First-principles data

Y8As4PSe3 (#166) / DFT (r2SCAN) / imaginary dielectric function ε_2 (interband only) at 0.5 eV 1.8 / imaginary dielectric function ε_2 (interband only) at 0.75 eV 0.65 / imaginary dielectric function ε_2 (interband only) at 1 eV 0.57 / imaginary dielectric function ε_2 (interband only) at 1.25 eV 0.51 / imaginary dielectric function ε_2 (interband only) at 1.5 eV 0.42 / imaginary dielectric function ε_2 (interband only) at 2 eV 3.0